First-principles data

When YNbO$_2$(SeO$_3$)$_2$ [Cmce] is calculated with r2SCAN, the conventional cell volume (Z = 8) is 1303 Å³.
When Cd$_3$Hg$_4$STe$_6$ [Cm] is calculated with Stillinger-Weber (force field), the conventional cell volume is 907.3 Å³ and the number of atoms in the cell is 28.